Simulation summary

compound & symmetry & theory & result \\
\hline
rhombohedral Th₂Fe₁₇ & R3̄m, no. 166 & DFT-r2SCAN & sizes of spin moments (with spin-orbit coupling, Th) 0.43 μB; net spin moment (with spin-orbit coupling) 42.83 μB per formula unit \\
rhombohedral Na₂TlSnBr₆ & R3, no. 146 & r²SCAN+rVV10 & sizes of spin moments (with spin-orbit coupling, Sn) 0.22 μB \\
triclinic Li₂SrPuCl₈ & P1̄, no. 2 & r²SCAN+U & sizes of spin moments (with spin-orbit coupling, Pu) 3.67 μB; net spin moment (with spin-orbit coupling) 3.85 μB per formula unit \\
monoclinic PtVTe₄ & P2/m, no. 10 & r²SCAN+rVV10 & sizes of spin moments (with spin-orbit coupling, V) 1.92 μB \\
TlCu2SnBr8 & P-1 & r²SCAN+rVV10 & sizes of spin moments (with spin-orbit coupling, Cu) 0.29 μB \\